crystal, space group, functional, interband ε2 (0.5 eV), interband ε2 (0.75 eV), interband ε2 (1 eV), interband ε2 (1.25 eV), interband ε2 (1.5 eV), interband ε2 (2 eV)
Al₃Y₃Si₂, Cmcm, r2SCAN, 39, 33, 28, 22, 21, 22